Calculated properties

## Hf-Zr-Y-Ti-O glass (cation ratio Hf:Zr:Y:Ti = 65:19:11:5)
r²SCAN+rVV10 results
remark: a learned potential made the glass
density: 8.04 g/cm³

## monoclinic AgOPt<sub>3</sub> (C2/m)
DFT (r2SCAN) results
density: 15.91 g/cm³
energy above competing phases: 49 meV/atom
cohesive energy: 4.73 eV/atom
states at Fermi level: 0.78 per eV per atom

## monoclinic Ac<sub>6</sub>O<sub>13</sub>Zn<sub>4</sub> (Cm)
r²SCAN+U results
density: 8.93 g/cm³
energy above competing phases: 70 meV/atom

## tetragonal CuGe<sub>3</sub>La<sub>2</sub>Ni<sub>4</sub> (P-4m2)
DFT (r2SCAN) results
density: 7.84 g/cm³
energy above competing phases: 3 meV/atom
cohesive energy: 4.79 eV/atom
states at Fermi level: 0.67 per eV per atom

## ordered Hf<sub>0.5</sub>Zr<sub>0.5</sub>O<sub>2</sub> (Pmn2<sub>1</sub>)
DFT (r2SCAN) results
density: 9.283 g/cm³
mean distance to the nearest neighbour: 2.137 Å
lattice constant a: 3.325 Å
lattice constant b: 5.549 Å
lattice constant c: 6.471 Å
mean distance from Hf to its 9 nearest neighbours: 2.263 Å

## monoclinic Al<sub>4</sub>GdNd<sub>3</sub>O<sub>12</sub> (Pm)
DFT (r2SCAN) results
density: 7.01 g/cm³
energy above competing phases: 4 meV/atom

## tetragonal ordered Zr<sub>0.5</sub>Ti<sub>0.5</sub>N (P4/mmm)
DFT (r2SCAN) results
density: 6.35 g/cm³
energy above competing phases: 87 meV/atom
cohesive energy: 6.85 eV/atom
states at Fermi level: 0.41 per eV per atom

## rhombohedral La<sub>4</sub>O<sub>12</sub>Ti<sub>3</sub> (R-3)
DFT (r2SCAN) results
density: 6.32 g/cm³
energy above competing phases: 9 meV/atom
cohesive energy: 7.01 eV/atom

## orthorhombic ruthenium trioxide (RuO<sub>3</sub>) (Pnma)
r²SCAN+rVV10 results
density: 5.72 g/cm³
cohesive energy: 4.62 eV/atom
states at Fermi level: 0.365 per eV per atom

## tetragonal CuNi<sub>3</sub>Pt<sub>12</sub> (P4/mmm)
DFT (r2SCAN) results
density: 18.7 g/cm³

## monoclinic Ca<sub>2</sub>K<sub>3</sub>O<sub>6</sub>Sb (C2/m)
DFT (r2SCAN) results
density: 3.80 g/cm³
energy above competing phases: -31 meV/atom
cohesive energy: 4.46 eV/atom

## Y2MgO2Se2 (R-3m)
r²SCAN+rVV10 results
density: 5.17 g/cm³
energy above competing phases: -2 meV/atom
cohesive energy: 5.99 eV/atom

## amorphous Hf<sub>0.45</sub>Mg<sub>0.39</sub>Zr<sub>0.16</sub>O<sub>x</sub>N<sub>y</sub> (N/(N+O) = 0.07)
r²SCAN+rVV10 results
remark: a learned potential made the glass
density: 6.845 g/cm³
Young's modulus: 140.610 GPa
mean coordination of the cations: 5.686
mean bond length: 2.083 Å
formation energy: -3.316 eV/atom

## cubic Rh<sub>2</sub>TiZn (Fm-3m)
DFT (r2SCAN) results
density: 9.594 g/cm³
mean distance to the nearest neighbour: 2.618 Å
lattice constant a: 6.045 Å
mean distance from the Ti site to its 12 nearest neighbours: 2.753 Å

## tetragonal CrCuF<sub>6</sub>Sr (I4/mmm)
r²SCAN+U results
density: 4.04 g/cm³
energy above competing phases: 172 meV/atom
states at Fermi level: 0.18 per eV per atom

## trigonal In<sub>11</sub>IrSe<sub>36</sub>Si<sub>12</sub> (P321)
HSE06+D3 results
density: 5.50 g/cm³

## hexagonal AuS<sub>2</sub>Y (P6<sub>3</sub>/mmc)
r²SCAN+rVV10 results
density: 5.53 g/cm³

## Sc3AgS (Pnma)
DFT (r2SCAN) results
density: 4.44 g/cm³
energy above competing phases: 27 meV/atom
cohesive energy: 4.53 eV/atom
states at Fermi level: 0.58 per eV per atom

## monoclinic CuGe<sub>8</sub>Rh<sub>7</sub> (Pm)
DFT (r2SCAN) results
density: 9.34 g/cm³
energy above competing phases: 7 meV/atom
cohesive energy: 5.05 eV/atom
states at Fermi level: 0.28 per eV per atom

## Cd2V2O7 (P-1)
DFT (r2SCAN) results
density: 5.17 g/cm³
energy above competing phases: 6 meV/atom
cohesive energy: 5.00 eV/atom

## triclinic O<sub>7</sub>Ti<sub>2</sub>V<sub>2</sub> (P-1)
r²SCAN+U results
density: 4.46 g/cm³
energy above competing phases: 0 meV/atom

## monoclinic ordered AgAlSe<sub>0.125</sub>S<sub>1.875</sub> (C2)
DFT (r2SCAN) results
density: 3.98 g/cm³
energy above competing phases: 1 meV/atom
cohesive energy: 3.98 eV/atom

## triclinic Al<sub>3</sub>CuS<sub>4</sub>Te (P1)
DFT (r2SCAN) results
density: 3.36 g/cm³
energy above competing phases: 54 meV/atom
cohesive energy: 4.15 eV/atom

## tetragonal Eu<sub>5</sub>Pb<sub>3</sub> (I4/mcm)
DFT (r2SCAN) results
density: 8.51 g/cm³
experiment: density = 8.35 g/cm³ (W5Si3 type)